First-principles data

Within r2SCAN meta-GGA, rhombohedral Al₄B₁₂Co₂₆LiNi₁₄Pr (No. 160) (remark: 4f moments left out) is found to have a magnetic moment of 39.31 μB per formula unit. Within RPBE, orthorhombic NaO₅V₂ (No. 59) (remark: in its own antiferromagnetic order) is found to have a magnetic moment of 0.00 μB per formula unit. orthorhombic Co₃Ni₂RuTa₂ (No. 65) was studied in rev-vdW-DF2 (remark: another spin order may be lower), where its magnetic moment equals 2.02 μB per formula unit. Within r2SCAN meta-GGA, monoclinic FeTi₄V (No. 12) is found to have a magnetic moment of 0.00 μB per formula unit. Within r2SCAN+rVV10, LiSbF6 (R-3) is found to have a magnetic moment of 0.00 μB per formula unit. tetragonal thorium oxide sulfide (No. 129) was studied in HSE06 hybrid DFT, where its magnetic moment equals 0.00 μB per formula unit. Within r2SCAN meta-GGA, hexagonal CInW₂ (No. 194) is found to have a magnetic moment of 0.00 μB per formula unit. Within r2SCAN meta-GGA, monoclinic N₃Ti₄ (No. 12) is found to have a magnetic moment of 0.00 μB per formula unit.